DFT results

crystal; symmetry; case; theory; remark; result
FeZr3F15; R-3c; -; r2SCAN+U; -; "energy above hull 5 meV/atom; density 4.48 g/cm³"
Ca3IrAl3Si2; -; slab model of the (10-10) surface, about 12 Å thick (on the ordered crystal's own axes), with Ba for the outermost Ca; v2-sregTM; -; work function 2.2 eV
hexagonal Ni3In; -; at 300 K; DFT (r2SCAN); "metallic, and in good metals electrons carry most of the heat; the lattice part leaves out scattering by electrons, so may be too high"; "lattice thermal conductivity 5.1 W/(m K); isotopically pure lattice thermal conductivity 5.2 W/(m K); lattice thermal conductivity in 100 nm grains 3.9 W/(m K); lattice thermal diffusivity 1.7 mm²/s; isochoric heat capacity 3.07 MJ/(m³ K); heat capacity weighted anharmonic linewidth percent of frequency 1.7"
SrMgIr2Ga2; P-3m1; -; DFT (r2SCAN); -; "states at the Fermi level per eV per atom of its element (Sr 4d) 0.27; states at the Fermi level per eV per atom of its element (Ir 5d) 0.31; states at the Fermi level per eV per atom of its element (Ga 4s) 0.049; states at the Fermi level per eV per atom of its element (Ga 4p) 0.36"
Hf2FeSb; P21/m; -; DFT (r2SCAN); metallic, and in good metals electrons carry most of the heat; "bulk over shear modulus 2.07; longitudinal sound speed 4.18 km/s; transverse sound speed 2.27 km/s; mean sound speed 2.53 km/s; Debye temperature 279 K; minimum lattice thermal conductivity 0.66 W/(m K)"
Cu7O4(TeO4)2(SO4)2; P-1; -; DFT (r2SCAN); -; "field gradient Vzz (Te) -46.9 ×10²¹ V/m²; field gradient's asymmetry (Te) 0.02; field gradient Vzz (S) -2.86 ×10²¹ V/m²; field gradient's asymmetry (S) 0.91; quadrupole coupling size (S) 4.80 MHz; highest NQR line (S) 2.71 MHz"
PbMgCdO4; P4122; -; DFT (r2SCAN); -; "shear modulus 44 GPa; Young's modulus 119 GPa"
Ti2TaSn; Cmcm; -; Meep, on r2SCAN; -; "wire-grid extinction ratio at 365 nm 34.7 dB; wire-grid transmittance at 365 nm 64 %"
La6ZnGa5; Immm; -; DFT (r2SCAN); -; "plasma frequency 2.91 eV; rms Fermi velocity 3.53 ×10⁵ m/s; resistivity times mean free path 24.0 ×10⁻¹⁶ Ω m²; lowest plasma frequency 2.86 eV; highest plasma frequency 2.95 eV; resistivity times mean free path along best axis 23.1 ×10⁻¹⁶ Ω m²"
WSTe/ZrNI heterobilayer; -; -; r2SCAN+rVV10; unreliable, as it has next to no gap; "binding energy 16.6 meV/Å²; spacing 3.88 Å; interface dipole -0.0480 eV"
AgMgBe2AlTe5; P1; -; r2SCAN+rVV10; -; volume 27 Å³/atom
Y3Au2In9; Immm; -; DFT (r2SCAN); -; states at the Fermi level 0.30 per eV per atom
MnRh6Pd; P4/mmm; -; DFT (r2SCAN); metallic, and in good metals electrons carry most of the heat; "bulk over shear modulus 2.02; longitudinal sound speed 5.77 km/s; transverse sound speed 3.15 km/s; mean sound speed 3.52 km/s; Debye temperature 436 K; minimum lattice thermal conductivity 1.2 W/(m K)"
CeScS3; Pnma; at 300 K; DFT (r2SCAN); -; "frequency below which heat is carried in 100 nm grains (50%) 59 cm-1; frequency below which heat is carried in 100 nm grains (90%) 239 cm-1"
wurtzite ZnO; P63mc; Cu on Zn's site next to N on O's site; hybrid DFT (HSE06); -; "binding energy (positive if they attract) (Fermi level at mid-gap) 0.43 eV; binding energy (positive if they attract) (Fermi level at the conduction band's bottom) 0.31 eV; binding energy (positive if they attract) (between neutral defects) 0.43 eV"
Nb3Co3Ir2; Pmmm; -; DFT (r2SCAN); -; net magnetic moment 0.0 μB/atom